Calculated properties

Task: estimate the r²SCAN result for cubic KBiF₆ in Fm3̄m.
Answer: cell volume 793.6 Å³, number of atoms in the cell 32 and volume per atom 24.80 Å³

Q: What does r²SCAN give for Cs3Rb2CuSb2 in R-3m?
A: The cell volume V (hexagonal axes, 24 atoms) is 1014 Å³ and the volume per atom is 42.25 Å³.